[r2SCAN] Cu2CrGaO4 (C2/m): lattice constant a = 5.114 Å, lattice constant b = 2.975 Å, lattice constant c = 11.42 Å
[r2SCAN] Lu3Zn2Ga (P4/mmm): resistivity from phonons at 300 K (in the basal plane) = 28.25 μΩ cm, resistivity from phonons at 300 K (along c) = 30.20 μΩ cm, electron-phonon coupling constant λ = 0.378, electrons' mean free path at 300 K = 5.431 nm
[WC] InAlPAs (Pmn2_1), (100) surface plane, 6.1 Å film: surface ionization energy = 5.43 eV
[r2SCAN] Ca3Pd4Bi2As2 (P-3m1): unscreened plasma energy of free electrons = 3.21 eV, least unscreened plasma energy over polarisations = 0.99 eV, lowest plasmon = 12.92 eV, sunlight absorbed by an opaque piece = 48 %, daylight through a 10 nm film = 26 %, width of hyperbolic range = 0.27 eV
[r2SCAN] Sr2Ta5O9 (P4/mmm): states at the Fermi level = 0.13 per eV per atom
[r2SCAN+rVV10] SrBi2S4 (Pnma): elastic constant (C44) = 30.7 GPa, elastic constant (C55) = 12.6 GPa, elastic constant (C66) = 22.6 GPa
[sX-LDA] Rb2ZrCl2I4 (C2/m), (001) surface plane, 12.8 Å film: calculated band gap = 2.61 eV
[r2SCAN] BaPO3F (P21/c): hole mass (at 4° from [101]) = 7.2 m_e, hole mass (at 3° from [10−1]) = 22 m_e, hole mass (along b) = 34 m_e
[r2SCAN+U] ZrV2F8 (C2/m): net magnetic moment = 0.00 μB per atom
[HSE06] Mn3Fe2RuNi3Ga3 (Imm2): calculated band gap = 0.00 eV
[r2SCAN] YRhCu (Cmcm): unscreened plasma energy of free electrons = 4.65 eV, least unscreened plasma energy over polarisations = 4.06 eV, lowest plasmon = 9.24 eV, sunlight absorbed by an opaque piece = 42 %, daylight through a 10 nm film = 24 %, width of hyperbolic range = 0.00 eV
[HSE06 with spin–orbit coupling] Ag2MgGaF7 (Imma), holes (remark: The holes are so heavy that they may hop rather than move in bands, which the calculation assumes): Seebeck coefficient at 600 K (doping 1e+18 per cm³) = 860 μV/K, Seebeck coefficient at 600 K (doping 1e+19 per cm³) = 661 μV/K, Seebeck coefficient at 600 K (doping 1e+20 per cm³) = 463 μV/K, Seebeck coefficient at 600 K (doping 1e+21 per cm³) = 262 μV/K
[rev-vdW-DF2] Tl3AsSeS2 (Cm): volume = 27.9 Å³ per atom
[r2SCAN+rVV10] δ-Ni2Si(100) on orthorhombic Rb2PtS2(001) (remark: this method failed a lab check: work of separation): work of separation = 1.10 J/m²
[r2SCAN+rVV10 with HSE06 band edges] Cd4Te3Se (P-43m), interstitial Te (Te_i), in the growth that favours it most: formation energy with Fermi level at valence band top (charge +4) = 1.94 eV, formation energy with Fermi level at valence band top (charge +3) = 1.72 eV, formation energy with Fermi level at valence band top (charge +2) = 1.22 eV, formation energy with Fermi level at valence band top (charge +1) = 1.35 eV, formation energy with Fermi level at valence band top (charge 0) = 1.64 eV, formation energy with Fermi level at valence band top (charge -1) = 3.90 eV
[r2SCAN] ZrNbPd14 (P4/mmm): width of hyperbolic range = 0.00 eV, mean interband ε2 from 800 to 2500 nm = 39